Computed values

When CsNiH₃ [P6₃/mmc] is calculated with r²SCAN, the VB1–VB2 splitting in the spin channel of the VBM is 0.00 eV.